formula	symmetry	theory	result
CsPuSeF2	Cmcm, #63	r2SCAN+rVV10	E_above_hull 51 meV per atom; atomisation energy per atom 4.76 eV per atom; density of states at the Fermi level 0.03 per eV per atom; γ_bare 0.35 mJ/(mol K²); D_calc 6.48 g/cm^3; formation energy with SOC -2.949 eV per atom
MnFe14Si	Cmmm, #65	r2SCAN meta-GGA	E_above_hull 37 meV per atom; atomisation energy per atom 4.61 eV per atom; density of states at the Fermi level 0.62 per eV per atom; γ_bare 23.5 mJ/(mol K²); D_calc 7.66 g/cm^3
NiPdAs6	C2/m	r2SCAN meta-GGA	E_above_hull 39 meV per atom; atomisation energy per atom 3.44 eV per atom; density of states at the Fermi level 0.54 per eV per atom; γ_bare 10.24 mJ/(mol K²); D_calc 6.61 g/cm^3
Mg5AgAu4	P4/mmm, #123	r2SCAN meta-GGA	E_above_hull 7 meV per atom; atomisation energy per atom 3.04 eV per atom; density of states at the Fermi level 0.27 per eV per atom; γ_bare 6.5 mJ/(mol K²); D_calc 9.60 g/cm^3; formation energy with SOC -0.540 eV per atom
La3Mn2N6	I4/mmm, #139	r2SCAN meta-GGA	E_above_hull 36 meV per atom; atomisation energy per atom 5.39 eV per atom; density of states at the Fermi level 0.35 per eV per atom; γ_bare 9.0 mJ/(mol K²); D_calc 6.75 g/cm^3
Co2RhSn3	Cmmm, #65	r2SCAN meta-GGA	E_above_hull 87 meV per atom; atomisation energy per atom 4.23 eV per atom; density of states at the Fermi level 0.32 per eV per atom; γ_bare 4.50 mJ/(mol K²); D_calc 8.86 g/cm^3; formation energy with SOC -0.114 eV per atom
Ta4CoRh5	P-1, #2	r2SCAN meta-GGA	E_above_hull 73 meV per atom; atomisation energy per atom 6.83 eV per atom; density of states at the Fermi level 0.75 per eV per atom; γ_bare 17.6 mJ/(mol K²); D_calc 14.36 g/cm^3; formation energy with SOC -0.458 eV per atom
ZrPtAgIn	F-43m, #216	r2SCAN meta-GGA	E_above_hull 90 meV per atom; atomisation energy per atom 4.77 eV per atom; density of states at the Fermi level 0.33 per eV per atom; γ_bare 3.08 mJ/(mol K²); D_calc 11.42 g/cm^3; formation energy with SOC -0.600 eV per atom
MgRh14Cu	P4/mmm, #123	r2SCAN meta-GGA	E_above_hull 45 meV per atom; atomisation energy per atom 5.14 eV per atom; density of states at the Fermi level 1.32 per eV per atom; γ_bare 49.9 mJ/(mol K²); D_calc 11.55 g/cm^3
Ba8SrAg2	C2/m, #12	r2SCAN meta-GGA	E_above_hull 67 meV per atom; atomisation energy per atom 2.21 eV per atom; density of states at the Fermi level 1.01 per eV per atom; γ_bare 26.2 mJ/(mol K²); D_calc 3.77 g/cm^3
ScAg4	I4/mmm	r2SCAN meta-GGA	E_above_hull 48 meV per atom; atomisation energy per atom 3.24 eV per atom; density of states at the Fermi level 0.30 per eV per atom; γ_bare 3.50 mJ/(mol K²); D_calc 8.69 g/cm^3
Ni3Bi2	Ibam, #72	r2SCAN meta-GGA	E_above_hull 110 meV per atom; atomisation energy per atom 3.59 eV per atom; density of states at the Fermi level 0.89 per eV per atom; γ_bare 10.45 mJ/(mol K²); D_calc 10.05 g/cm^3; formation energy with SOC 0.149 eV per atom